DFT results

DFT-PBEsol gives LaYAl2O6 (P4/mmm) a cell volume V (Z = 1) of 103.3 Å³.

r2SCAN+rVV10 gives Rb3AuO (P6_3/mmc) a cell volume V of 315.0 Å³, a number of atoms in the cell of 10 and a volume per atom of 31.50 Å³.

PET-OMAD-S (machine-learned potential) gives In4GaScSb6 (Pmm2) a cell volume V (12 atoms) of 403.3 Å³.

r2SCAN+rVV10 gives Rb2LiBaBr5 (Cmc21) a cell volume V of 1251 Å³ and a number of atoms in the cell of 36.

r2SCANh gives chalcostibite CuSbS2 a cell volume V of 335.7 Å³, a number of formula units Z of 4 and a volume per atom of 20.98 Å³.

DFT (r2SCAN) predicts that TiCoNiAl (P4_222) has a cell volume V of 197.7 Å³ and a number of formula units Z of 4.

DFT (LDA) gives Cd5S2Se2Te (R3m) a cell volume V (hexagonal axes, 30 atoms) of 820.9 Å³.

r2SCAN+rVV10 predicts that CuHgTeCl (Pbam) has a cell volume V (Z = 4) of 422.6 Å³.

DFT (r2SCAN) predicts that Cd2Hg2S3Te (Pc) has a cell volume V (16 atoms) of 446.0 Å³.

DFT (r2SCAN) predicts that LuNbO4 (I4_1/amd) has a cell volume V of 336.5 Å³ and a number of atoms in the cell of 24.

DFT (r2SCAN) predicts that BaAuF (P4/nmm) has a cell volume V (6 atoms) of 146.9 Å³.

PET-OMAD-S (machine-learned potential) predicts that Pb3MgSnS5 (I4mm) has a cell volume V of 480.5 Å³ and a number of formula units Z of 2.

PET-OMAD-S (machine-learned potential) predicts that GeBi2Se2Te2 (Pmm2) has a cell volume V of 426.5 Å³ and a number of formula units Z of 2.

r2SCAN+D3(BJ) predicts that MoReTe4 (Cm) has a cell volume V (Z = 2) of 308.6 Å³.

DFT-PBE predicts that PdNi3Ge2Si2 (Pm) has a cell volume V (Z = 1) of 109.7 Å³ and a volume per atom of 13.71 Å³.

DFT (r2SCAN) predicts that Li2VPN4 (I-4) has a cell volume V (Z = 2) of 166.6 Å³ and a volume per atom of 10.41 Å³.

DFT-PBEsol predicts that CuSbSe (Pmn2_1) has a cell volume V (6 atoms) of 123.9 Å³.

PET-MAD-S 1.6 (machine-learned potential) gives Zr3Nb3Ir2 (Pmm2) a cell volume V (Z = 1) of 146.6 Å³.

r2SCAN+rVV10 predicts that BaBiO2I (Cmcm) has a cell volume V of 496.2 Å³ and a number of formula units Z of 4.

PET-OMat-S (machine-learned potential) gives CaPbTi2S6 (P4/mmm) a cell volume V (Z = 1) of 215.4 Å³.

DFT (r2SCAN) predicts that TiCoNiCu (Pmmm) has a cell volume V (Z = 1) of 46.45 Å³ and a volume per atom of 11.61 Å³.

rev-vdW-DF2 gives LaFCl2 (R3m) a cell volume V (hexagonal axes, Z = 3) of 287.5 Å³.

r2SCANh gives Cd8Ga8BiP7S8 (P1) a cell volume V of 737.6 Å³ and a number of formula units Z of 1.

DFT (r2SCAN) predicts that AuCd-type MoPt has a cell volume V of 60.50 Å³ and a number of formula units Z of 2.

r2SCAN+D4 gives HgMoO4 (C2/c) a cell volume V (Z = 4) of 325.9 Å³ and a volume per atom of 13.58 Å³.

SevenNet-0 (machine-learned potential) gives HfZrGe2O8 (C222) a cell volume V of 308.1 Å³ and a number of formula units Z of 2.

DFT (r2SCAN) gives GdAgOSe (P4/nmm) a cell volume V of 149.0 Å³ and a number of atoms in the cell of 8.

DFT-PBEsol predicts that PtCuAl4 (C2/m) has a cell volume V (24 atoms) of 394.2 Å³ and a volume per atom of 16.42 Å³.

DFT-PBEsol predicts that BAlNP (Pmc2_1) has a cell volume V of 85.10 Å³ and a number of formula units Z of 2.

DFT (r2SCAN) predicts that Pt3AgO (Pmmm) has a cell volume V of 597.6 Å³ and a number of formula units Z of 8.

SG4 gives Hf3CoNi2Si3 (P3m1) a cell volume V of 143.5 Å³ and a number of atoms in the cell of 9.

PET-MAD-S 1.6 (machine-learned potential) predicts that TiRh2Zn (P4/mmm) has a cell volume V (Z = 1) of 55.99 Å³.